Crystal  Space group  Functional  Cell volume [Å³]  Number of formula units Z
NbWRuC₃  Cm  DFT (r2SCAN)  126.1  2